Simulation summary

r2SCAN with HSE06 band edges run on alpha-quartz SiO2 in P3221, interstitial Pt (remark: further charges may be stable) finished: ZPL position for electron capture by a center of charge +1 = 4.29 eV, lattice relaxation energy for electron capture by the +1 charge state = 1.44 eV, peak emission energy E_em for electron capture at charge +1 (if radiative) = 2.85 eV, emission FWHM at 300 K for electron capture in charge state +1 = 0.79 eV
r2SCAN+rVV10 run on RbAgNbBr6 in P-31c finished: ⟨q_Bader⟩(Rb) = 0.86 e, ⟨q_Bader⟩(Ag) = 0.54 e, ⟨q_Bader⟩(Nb) = 1.98 e, ⟨q_Bader⟩(Br) = -0.56 e
PBEsol run on La6N2O2Se3S in Cm, monoclinic finished: highest phonon frequency at q = 0 for the cell used in the calculation = 527.2 cm⁻¹, ΔE_mix vs. C2/m La3NOS2 and C2/m La3NOSe2 = 9.310 meV per atom
r2SCAN run on AgIn0.633Al0.367O2 in R-3m, rhombohedral, configurationally random alloy finished: atomic volume = 13 Å^3/atom
r2SCAN+rVV10 run on Sr3Se2I2 in C2/m finished: nearest-neighbour bond length d(Sr–Se) = 3.04 angstrom, nearest-neighbour bond length d(Sr–I) = 3.35 angstrom
r2SCAN+rVV10 run on thallium gadolinium iodide (TlGdI4) in P-1, triclinic finished: average on-site plus induced spin moment μ_s per Gd = 7 μ_B
r2SCAN run on Mg-Ag-Ga compound MgAg3Ga6 in Cmc2_1, orthorhombic finished: Drude plasma frequency = 4.83 eV, root-mean-square Fermi velocity = 7.26 ×10⁵ m/s, λ × ρ_0 = 16.2 ×10⁻¹⁶ Ω m², minimum plasma frequency = 3.94 eV, largest principal value of ω_p = 5.34 eV, ρλ product along the best axis = 13.6 ×10⁻¹⁶ Ω m²
r2SCAN run on Ca9Sn3N2 in P-3m1 finished: net magnetic moment μ = 0.1 μB per atom
r2SCAN run on Li2CuInF8 in Cmmm finished: net magnetic moment μ = 0.0 μB per atom
r2SCAN run on ErZnAl in P63mc (remark: 4f moments left out) finished: net magnetic moment μ = 0.0 μB per atom
r2SCAN+rVV10 with HSE06 band edges run on SnTe in Pnma, Co on Sn's site, in the growth that favours it most finished: defect formation energy at the valence band maximum (q = +1) = 1.61 eV, defect formation energy at the valence band maximum (q = 0) = 1.43 eV, defect formation energy at the valence band maximum (q = -1) = 1.72 eV, defect formation energy at the valence band maximum (q = -2) = 2.53 eV, defect formation energy at the valence band maximum (q = -3) = 3.26 eV
HSE06 run on 1T-PtS2 finished: high-frequency dielectric constant = 12.9, refraction index = 3.59, birefringence magnitude = 1.142, reflectance in the transparent region below the gap = 0.319, electronic polarizability = 10.7 Å³ per formula unit
r2SCAN run on barium silver germanide (BaAgGe) in Pmma, orthorhombic finished: principal EFG component V_zz at the Ge site = -8.27 ×10²¹ V/m², Ge quadrupolar asymmetry parameter η_Q = 0.67, modulus of the germanium nuclear quadrupole coupling e²Qq/h = 39.2 MHz, highest zero-field quadrupole resonance frequency of the Ge nuclei = 6.29 MHz
r2SCAN run on ScAgAuIn in F-43m finished: modulus of elasticity in shear = 28.3 GPa, elastic modulus (E) = 78.1 GPa, Poisson coefficient = 0.38, crystal density = 10.1 g/cc, K = 107 GPa, universal anisotropy = 7.9
PBEsol run on La3POS2 in C2/m, monoclinic finished: calculated band-gap energy = 0.8 eV
r2SCAN+rVV10 run on cubic Nb (110)/trigonal MgI2 (0001) junction (remark: this method failed a lab check: work of separation) finished: work of interfacial separation = 0.360 J m-2
PET-OMAD-S (machine-learned potential) run on Mo-Ru-Au compound MoRuAu in I4mm, tetragonal (remark: without LO-TO splitting) finished: highest phonon wavenumber at q = 0 (without LO–TO splitting) = 205 cm⁻¹
r2SCAN+rVV10 run on amorphous Ta64Si23Hf13 oxide (remark: a learned potential made the glass; this method failed its lab check; its conductivities tend to be low) finished: κ_AF at 300 K = 0.614 W/(m·K), thermal diffusivity at 300 K = 0.288 mm²/s
r2SCAN run on amorphous Fe84B16 (remark: a learned potential made the glass) finished: volumetric mass density = 7.41 g/cc
PET-OMAD-S (machine-learned potential) run on Ca-La-Rh-In compound CaLaRh4In2 in P-6m2, hexagonal finished: Voigt–Reuss–Hill shear modulus = 25.41 GPa, VRH-averaged elastic modulus E = 68.81 GPa, C11 = 141.4 GPa, C12 = 83.11 GPa, C13 = 57.44 GPa, C33 = 78.89 GPa
PBEsol run on CrV2CN2 in Fmmm, orthorhombic, (001)-plane biaxial strain: +1% finished: maximum first-shell V–neighbour separation r_max = 2.177 angstrom, (001) out-of-plane strain = -0.504 %
PBEsol run on Fe-Pt compound Fe4Pt in I4/m, tetragonal finished: a-axis resistivity at 300 K = 4.5 μΩ-cm, electrical resistivity along the c axis at 300 K = 3.8 μΩ-cm
r2SCAN run on In4ZrTe4 in P-1, +1% uniaxial strain along [001] finished: calculated band-gap energy = 0.1 eV
r2SCAN+U run on barium yttrium iron oxide (Ba3YFe2O9) in P-3m1, trigonal finished: calculated energy gap for the semiconducting spin direction = 1.77 eV